Simulation summary

formula & space group & case & theory & calculated bandgap energy [eV] \\
\hline
Ni2AsSe2 & - & nanosheet & rev-vdW-DF2 & 0.00 \\
CuZr2Ti & P4mm, No. 99 & in the TiMo2Cu lattice & vdW-DF3-opt2 & 0.00 \\
BaHfAu2Ga2 & P-6m2 & - & r2SCAN+rVV10 & 0.00 \\
Sn2Pd2Ba & C2/m, No. 12 & - & HSEsol & 0.00 \\